| Formula | Symmetry | Case | Functional | Adsorption energy ΔE_ads of C at the random-phase approximation (RPA) level [eV] | Adsorption energy ΔE_ads of O at the random-phase approximation (RPA) level [eV] | RPA adsorption energy difference ΔE_C* − ΔE_O* [eV] |
|---|---|---|---|---|---|---|
| Fe5Ge | P-3m1, no. 164 | (11-20) face, sites: 1 | RPA, on RPBE's structures | 1.34 | -1.18 | 2.52 |